DFT results

According to PET-OMat-S (machine-learned potential), CoNiPt$_{2}$ (space group #47) (2/2 superlattice) has a volume of 13.4 Å³ per atom.
According to r²SCAN, Mg$_{3}$Hg (space group #194) has an intensity reflection coefficient at 450 nm of 77 %, an intensity reflection coefficient at 550 nm of 75 %, an intensity reflection coefficient at 633 nm of 74 % and an intensity reflection coefficient at 650 nm of 73 %.
According to r²SCAN, the (100) surface of HfFeAl (space group Cmcm) has a surface energy σ of 2.26 J/m2.
According to r2SCAN+rVV10, K$_{3}$Y$_{2}$CrSe$_{6}$ (space group #12) has a ⟨V$_{Bader}$⟩(K) of 21.1 Å^3, a ⟨V$_{Bader}$⟩(Y) of 15.1 Å^3, a ⟨V$_{Bader}$⟩(Cr) of 11.6 Å^3 and a ⟨V$_{Bader}$⟩(Se) of 36.1 Å^3.
At the r2SCAN+U shifted to the HSE06 gap level, NiMn$_{15}$O$_{32}$ (space group #166) shows a n(E ⊥ c) at 589 nm of 2.60 and a real part of the refractive index for E ∥ c at 589 nm of 2.63.
At the HSE level, Ge on La's site next to Zr on La's site in hexagonal La2O3 (space group P-3m1) (remark: the host may rearrange around Ge_La–Zr_La(+3)) shows a total magnetisation (charge state +3) of 1 μB.
At the r²SCAN level, Y2Zn7Ga (space group P-4m2) shows a volume-normalised absorption cross-section of a small spherical particle in water over 400–700 nm of 19 μm²/μm³ and a volume-normalised absorption cross-section of a small spherical particle in water over 700–1350 nm of 5.3 μm²/μm³.
At the r²SCAN level, Ti3ZnGa4 (space group Pmna) shows a number of 3d electrons per titanium atom in filled states of 3.0, a centroid of the occupied Ti 3d PDOS (E$_{F}$ = 0) of -1.62 eV, a number of 3d electrons per zinc atom in filled states of 9.9, a centroid of the occupied Zn 3d PDOS (E$_{F}$ = 0) of -7.77 eV, a number of 4s electrons per gallium atom in filled states of 1.1 and a centroid of the occupied Ga 4s PDOS (E$_{F}$ = 0) of -6.90 eV.
According to GGA-PBEsol, NbTiCN (space group #187) (remark: without LO-TO splitting) has a highest-frequency Γ mode without LO–TO splitting of 648 1/cm.
According to r2SCAN shifted to the HSE06 gap, BaAu$_{2}$F$_{12}$ (space group #215) has an E$_{onset}$ (direct absorption, α = 10/μm) of 5.41 eV, a direct absorption coefficient at 589 nm of 0.00 per μm and an ideal solar conversion efficiency of a 0.5 micron thick PV cell without phonon-assisted absorption of 0.7 %.
At the r²SCAN level, TlCr$_{3}$S$_{5}$ (space group #12) (300 K) shows a median group velocity of heat-carrying phonons along the direction of highest thermal conductivity of 2.0 km s⁻¹ and a κ-weighted median phonon lifetime for transport along the most conductive direction of 4.0 ps.
According to r²SCAN, Y$_{5}$Tl$_{4}$In (space group #123) has a main component V$_{zz}$ of the EFG tensor at In of -0.95 ×10²¹ V/m², an EFG asymmetry parameter η at the In site of 0.00, a modulus of the indium nuclear quadrupole coupling e²Qq/h of 17.7 MHz and a position of the highest-frequency peak in the indium NQR spectrum of 2.96 MHz.
According to r²SCAN, Y$_{11}$Mg$_{9}$Ag$_{4}$ (space group #65) has an Y 4d PDOS at E$_{F}$ (states/eV/Y atom) of 1.34 and an Ag 4d PDOS at E$_{F}$ (states/eV/Ag atom) of 0.040.
According to r2SCAN+U, MgInVO$_{4}$ (space group #76) has a ΔE$_{hull}$ of 47 meV atom⁻¹ and a density ρ of 5.13 g/cc.
At the GGA-PBEsol level, CdSiBr6 (space group R-3) (remark: without LO-TO splitting) shows a highest-frequency Γ mode without LO–TO splitting of 306 1/cm.
According to GGA-PBEsol, rhombohedral Br6Li2NaSb (space group R-3) (lattice fixed to that of NaLi2AsBr6) has a lowest zone-center optical phonon frequency (negative if imaginary) of 56.63 1/cm, a direction-averaged optical dielectric constant of 4.138, an orientationally averaged refractive index in the long-wavelength limit of 2.034 and a linear birefringence (e-ray index minus o-ray index) of -0.235.